Computed values

(130)-oriented MnFeB surface in #69 / r²SCAN / surface energy: 2.5 J/m²
Nd2CuSn6 in Cmmm, (010) surface / r²SCAN / surface energy: 0.8 J/m²
Ti3SiC2 in P63/mmc, (20-21) surface / r²SCAN / surface energy: 2.2 J/m²
(130)-oriented BO surface in #58 / r2SCAN+rVV10 / surface energy: 0.3 J/m²
TlAg3Cu4Al8Te16 in I-4, (114) surface / r²SCAN / surface energy: 0.3 J/m²
(210)-oriented ordered CuAlTe1.5Se0.5 surface in #5 / r2SCAN+rVV10 / surface energy: 0.6 J/m²
(111)-oriented Li2PtCu surface in #225 / r²SCAN (remark: perhaps lowered by a distortion) / surface energy: 1.0 J/m²
SnSi6C in Cm, (010) surface, 7.3 Å film / DFT-LDA (remark: doubtful: it includes the strain energy of another functional's geometry) / surface energy: 1.2 J/m²
Cd2ZnS3 in Pmn21, (100) surface, 8.0 Å film / GGA-PBEsol / surface energy: 0.4 J/m²
(13-41)-oriented K3SbTe3Se surface in #160 / r2SCAN+rVV10 / surface energy: 0.3 J/m²
BaPdSi in P213, (401) surface / r²SCAN / surface energy: 1.0 J/m²
(21-1)-oriented HfTi4N surface in #15 / GGA-PBEsol / surface energy: 2.3 J/m²
(102)-oriented BeSiB2P4 surface in #82 / r²SCAN / surface energy: 1.5 J/m²
AgHg2AlTe4 in I-42m, (110) surface / r2SCAN+rVV10 / surface energy: 0.3 J/m²
BaCu2P4 in Fddd, (010) surface, 10.0 Å film / r2SCAN+SOC (remark: doubtful: it includes the strain energy of another functional's geometry) / surface energy: 0.8 J/m²
Ti2Si in I4/mcm, (100) surface, 12.2 Å film / GGA-PBEsol / surface energy: 2.9 J/m²
CaCo2Ga3 in Cmcm, (010) surface / r²SCAN / surface energy: 1.3 J/m²
(100)-oriented InSbSe3 surface in #62, 5.0-Å-thick slab / DFT-LDA (remark: doubtful: it includes the strain energy of another functional's geometry) / surface energy: 0.4 J/m²
(11-21)-oriented TbNiAl surface in #189, non-spin-polarized / r²SCAN / surface energy: 1.4 J/m²
Ca2Ir2Ge in C2/c, (110) surface, ending in Ca over Ir / r²SCAN / surface energy: 1.3 J/m²
(0001)-oriented MgHfAuB3 surface in #164 / r²SCAN / surface energy: 0.8 J/m²
TmCoGe in Pnma, (102) surface, no spin / GGA-PBEsol / surface energy: 1.7 J/m²
(0001)-oriented TmAgTe2 surface in #156 / r2SCAN+rVV10 (remark: may be polar) / surface energy: 0.5 J/m²
(100)-oriented SrMnO3 surface in #221 / r²SCAN (remark: may be polar) / surface energy: 1.3 J/m²
Ba3SrCa2Te6 in C2/m, (11-2) surface, ending in Ba3SrCa2Te6 over Ba3SrCa2Te6 / r2SCAN+rVV10 / surface energy: 0.4 J/m²
Sc4RhIn in F-43m, (110) surface / GGA-PBEsol / surface energy: 1.4 J/m²
(01-11)-oriented Tm3Mg2Al surface in #164 / r²SCAN / surface energy: 1.3 J/m²
Th2PaP4 in I-42d, (310) surface / r²SCAN / surface energy: 1.3 J/m²
(100)-oriented MgRu4Si3 surface in #229 / r²SCAN / surface energy: 2.3 J/m²
(110)-oriented Ba6Sn2NF surface in #225, outermost layer 2 Ba, subsurface Ba2Sn2NF / r2SCAN+rVV10 / surface energy: 0.7 J/m²
(010)-oriented CsCuUSe3 surface in #63, outermost layer Cs, subsurface 2 Se / r2SCAN+rVV10 / surface energy: 0.5 J/m²
AlVS4 in I222, (010) surface / r2SCAN+rVV10 / surface energy: 0.1 J/m²